With r²SCAN+rVV10, we obtain for CsAsSeS5 (space group P21/m) a unit cell volume (16 atoms) of 460.5 Å³.